Simulation summary

* intermetallic Li₃Ga₂ [R3̄m]: r2SCAN c-axis resistivity–mean free path product 18.22 10⁻¹⁶ Ω m²
* intermetallic Hf₂Ni [I4/mcm]: r2SCAN c-axis resistivity–mean free path product 25.98 10⁻¹⁶ Ω m²
* rock-salt ScAs [Fm-3m], +2.4% biaxial strain in the (001) plane: r2SCAN c-axis resistivity–mean free path product 54.14 10⁻¹⁶ Ω m², strain energy per atom 15.36 meV per atom, half-trace of the in-plane stress tensor (compression negative) 4.695 GPa
* B2 AlIr [Pm3̄m], -1.5% equibiaxial strain in (001), other strain components zero: r2SCAN c-axis resistivity–mean free path product 20.18 10⁻¹⁶ Ω m², strain energy per atom 11.62 meV per atom, half-trace of the in-plane stress tensor (compression negative) -9.329 GPa
* Mg2Ni3B [R-3m], on the lattice of Mg2Ni3P: r2SCAN c-axis resistivity–mean free path product 9.019 10⁻¹⁶ Ω m²
* yttrium nickel borocarbide [I4/mmm]: PBEsol c-axis resistivity–mean free path product 12.07 10⁻¹⁶ Ω m²
* TiMoN (titanium molybdenum nitride) [I4₁md], at the lattice parameters of WMoN: r2SCAN c-axis resistivity–mean free path product 15.68 10⁻¹⁶ Ω m²
* SrRh₂P₂ (strontium rhodium phosphide) [I4/mmm]: r2SCAN c-axis resistivity–mean free path product 17.05 10⁻¹⁶ Ω m²